DFT results

crystal, space group, method, result
cubic SnTe2, Fd-3m, PBE+D3(BJ), cell volume (Z = 16) 1521 Å³
monoclinic TiW3Ge8, Pm, DFT-PBEsol, unit cell volume 188.5 Å³; number of formula units Z 1
monoclinic VMoSi4, P2, DFT (r2SCAN), volume of the conventional unit cell 232.6 Å³; number of formula units Z 3
rhombohedral Cd3Hg2Se5, R3m, r2SCAN+rVV10, "unit cell volume (hexagonal axes, 30 atoms) 859.3 Å³"